Computed values

monoclinic Co₃O₈Yb₂ in C2 by r2SCAN+U → E_VBM − E_VBM(opposite spin) 0.12 eV, opposite-spin conduction band edge above the CBM 1.03 eV
monoclinic FK₅O₁₃Si₄Y₂ in P2₁/m, interstitial H, in the growth that favours it most by r2SCAN with HSE06 band edges → ΔEf(q = +1) with the Fermi energy at the VBM -2.14 eV, ΔEf(q = -1) with the Fermi energy at the VBM 6.04 eV